First-principles data

crystal, symmetry, system, theory, total energy with respect to the P-31m configuration with 67% unlike-atom pairs [meV/atom]
Zr2TiS6, No. 162, P-31m order with 33% unlike pairs, r2SCAN+rVV10, 3.628